Simulation summary

r2SCAN+U+rVV10 run on Cl5Cr3F (Cmmm, No. 65) finished: distance to the convex hull = 54 meV/atom, theoretical density = 3.03 g/cc
r2SCAN run on Rb3HgF6 (P21/c) finished: distance to the convex hull = 0.0 meV/atom, cohesive energy = 3.12 eV/atom, theoretical density = 4.61 g/cc, ΔE_f with SOC = -2.323 eV/atom
r2SCAN+rVV10 run on Rb2S4SrZn2 (C2/m, No. 12) finished: distance to the convex hull = 22 meV/atom, cohesive energy = 3.61 eV/atom, theoretical density = 3.68 g/cc
r2SCAN+rVV10 run on F14O10Re4Xe3 (P-1, No. 2) finished: distance to the convex hull = 136 meV/atom, cohesive energy = 4.01 eV/atom, theoretical density = 5.20 g/cc, ΔE_f with SOC = -1.650 eV/atom
r2SCAN+rVV10 run on ClOTm (R-3m, No. 166) (remark: 4f levels left out) finished: distance to the convex hull = 0.0 meV/atom, theoretical density = 6.69 g/cc
r2SCAN run on CuO6SeZn2 (C2/c, No. 15) finished: distance to the convex hull = 74 meV/atom, cohesive energy = 3.67 eV/atom, theoretical density = 5.77 g/cc
r2SCAN+rVV10 run on AlPSe3 (C2/m) finished: distance to the convex hull = 107 meV/atom, cohesive energy = 3.51 eV/atom, theoretical density = 3.81 g/cc
r2SCAN run on La6O12W (R-3, No. 148) finished: distance to the convex hull = 0.0 meV/atom, cohesive energy = 6.96 eV/atom, theoretical density = 6.59 g/cc, ΔE_f with SOC = -3.501 eV/atom [experiment: La6O12W (phase not stated): formation enthalpy = -6412 kJ/mol]